DFT results

r2SCAN gives Au5Ga2Ge2 in C2/m a reflectance (450 nm) of 68 %, a reflectance (550 nm) of 73 %, a reflectance (633 nm) of 74 % and a reflectance (650 nm) of 74 %.
r2SCAN predicts that MgRhIn4 in I4/mcm has a reflectance (450 nm) of 57 %, a reflectance (550 nm) of 58 %, a reflectance (633 nm) of 56 % and a reflectance (650 nm) of 56 %.
r2SCAN predicts that TaRu2Rh in P4/mmm has a reflectance (450 nm) of 63 %, a reflectance (550 nm) of 56 %, a reflectance (633 nm) of 56 % and a reflectance (650 nm) of 56 %.
r2SCAN gives Ba2Au3Si in Pmm2 a reflectance (450 nm) of 41 %, a reflectance (550 nm) of 48 %, a reflectance (633 nm) of 54 % and a reflectance (650 nm) of 54 %.
r2SCAN predicts that Y3Ir2Al9 in Immm has a reflectance (450 nm) of 50 %, a reflectance (550 nm) of 55 %, a reflectance (633 nm) of 59 % and a reflectance (650 nm) of 60 %.
r2SCAN predicts that Mg6Au10Zn in P-31m has a reflectance (450 nm) of 75 %, a reflectance (550 nm) of 79 %, a reflectance (633 nm) of 83 % and a reflectance (650 nm) of 84 %.
r2SCAN predicts that Sc3PtGa2Al3 in P-62m has a reflectance (450 nm) of 48 %, a reflectance (550 nm) of 55 %, a reflectance (633 nm) of 54 % and a reflectance (650 nm) of 53 %.
r2SCAN+rVV10 predicts that La6Ga2ON in Fm-3m has a reflectance (450 nm) of 58 %, a reflectance (550 nm) of 55 %, a reflectance (633 nm) of 63 % and a reflectance (650 nm) of 64 %.
r2SCAN predicts that Mg3In12Sn in P4/mmm has a reflectance (450 nm) of 90 %, a reflectance (550 nm) of 91 %, a reflectance (633 nm) of 91 % and a reflectance (650 nm) of 91 %.
r2SCAN gives Sr2Cu2Ag in Immm a reflectance (450 nm) of 52 %, a reflectance (550 nm) of 60 %, a reflectance (633 nm) of 63 % and a reflectance (650 nm) of 63 %.
r2SCAN predicts that Ca2YAg in P4mm has a reflectance (450 nm) of 52 %, a reflectance (550 nm) of 58 %, a reflectance (633 nm) of 68 % and a reflectance (650 nm) of 69 %.
r2SCAN predicts that Y3P2Te in P-3m1 has a reflectance (450 nm) of 32 %, a reflectance (550 nm) of 25 %, a reflectance (633 nm) of 24 % and a reflectance (650 nm) of 23 %.
r2SCAN gives Sr2Pd4In3Sb in P-4m2 a reflectance (450 nm) of 50 %, a reflectance (550 nm) of 69 %, a reflectance (633 nm) of 73 % and a reflectance (650 nm) of 74 %.
r2SCAN gives Pd4AuB in C2/c a reflectance (450 nm) of 52 %, a reflectance (550 nm) of 58 %, a reflectance (633 nm) of 61 % and a reflectance (650 nm) of 61 %.
r2SCAN predicts that AgS2 in P2/c has a reflectance (450 nm) of 19 %, a reflectance (550 nm) of 16 %, a reflectance (633 nm) of 41 % and a reflectance (650 nm) of 43 %.
r2SCAN gives Sr2Mg6Al in C2/m a reflectance (450 nm) of 69 %, a reflectance (550 nm) of 70 %, a reflectance (633 nm) of 73 % and a reflectance (650 nm) of 73 %.
r2SCAN predicts that Zr3Ni2RhAl3 in P-62m has a reflectance (450 nm) of 54 %, a reflectance (550 nm) of 58 %, a reflectance (633 nm) of 58 % and a reflectance (650 nm) of 59 %.
r2SCAN predicts that Sr2PdAu3Al4 in P-4m2 has a reflectance (450 nm) of 63 %, a reflectance (550 nm) of 66 %, a reflectance (633 nm) of 65 % and a reflectance (650 nm) of 65 %.
r2SCAN gives CePt2B in P6222 a reflectance (450 nm) of 44 %, a reflectance (550 nm) of 46 %, a reflectance (633 nm) of 49 % and a reflectance (650 nm) of 50 %.
r2SCAN gives IrAuZn2 in P4/mmm a reflectance (450 nm) of 49 %, a reflectance (550 nm) of 61 %, a reflectance (633 nm) of 64 % and a reflectance (650 nm) of 64 %.
r2SCAN+rVV10 gives In4I4Br in C2/m a reflectance (450 nm) of 27 %, a reflectance (550 nm) of 29 %, a reflectance (633 nm) of 23 % and a reflectance (650 nm) of 22 %.
r2SCAN gives Pd5AgBi in P4/mmm a reflectance (450 nm) of 57 %, a reflectance (550 nm) of 60 %, a reflectance (633 nm) of 63 % and a reflectance (650 nm) of 63 %.
r2SCAN predicts that FeRhIr in P3m1 has a reflectance (450 nm) of 69 %, a reflectance (550 nm) of 70 %, a reflectance (633 nm) of 72 % and a reflectance (650 nm) of 72 %.
r2SCAN gives Nb4SnC2S in P-6m2 a reflectance (450 nm) of 42 %, a reflectance (550 nm) of 54 %, a reflectance (633 nm) of 62 % and a reflectance (650 nm) of 64 %.